Calculated properties

| formula | space group | case | functional | remark | theoretical bandgap energy [eV] | experiment |
|---|---|---|---|---|---|---|
| monoclinic RbSbCl2F2 | P2/c | - | HSE06 hybrid DFT | - | 4.56 | - |
| tetragonal Ti5Ni3 | P4/mmm | - | r2SCAN meta-GGA | - | 0.00 | - |
| hexagonal CaYPt4Zn2 | P-6m2 | - | N12 | - | 0.00 | - |
| orthorhombic Sc3TiGa4 | Pmma | - | r2SCAN meta-GGA | - | 0.00 | - |
| monoclinic NiWB2 | Pm | - | HSE06 hybrid DFT | - | 0.00 | - |
| cubic NbNi5 | F-43m | at 2 GPa | DFT-LDA | - | 0.00 | - |
| trigonal PbGe2Se2Te | P3m1 | - | HSE06 hybrid DFT | - | 0.80 | - |
| Sc4Pd3 | R-3m | - | HSE06 hybrid DFT | - | 0.00 | - |
| tetragonal VPdAu(110) surface | I4mm | 3.9 Å film | PBEsol+SOC | - | 0.00 | - |
| AgAlSTe | I212121 | - | WC | - | 1.05 | - |
| HfZr3Co4Zn4 | Cm | - | DFT (PBEsol) | - | 0.00 | - |
| monoclinic Cs2Rb2BaSrTh2O8 | P2 | - | HSE06 hybrid DFT | - | 4.38 | - |
| orthorhombic hafnium digermanide (HfGe2) | Cmcm | - | r2SCAN meta-GGA | - | 0.00 | band gap 0 eV (a metal, no gap) |
| orthorhombic Tb4GaSbS9 | Aea2 | - | optB86b-vdW | 4f levels left out | 2.14 | band gap 2.44 eV (orthorhombic) |
| smithsonite (zinc carbonate) | - | - | DFT (PBEsol) | - | 3.61 | - |
| tetragonal CoCuAl | I4mm | +1.5% uniaxial strain along [100], other dimensions held | WC | - | 0.00 | - |